Simulation summary

With DFT (r2SCAN), we obtain for LaZn₂AsN (Cmcm, #63) a free-carrier plasma frequency of 5.04 eV, a square root of the mean-square Fermi velocity of 10.8 ×10⁵ m/s, a product of electrical resistivity ρ and carrier mean free path λ of 22.1 ×10⁻¹⁶ Ω m², a minimum plasma frequency of 1.49 eV, a maximum Drude plasma frequency of 7.19 eV and a resistivity × MFP along the best axis of 11.0 ×10⁻¹⁶ Ω m².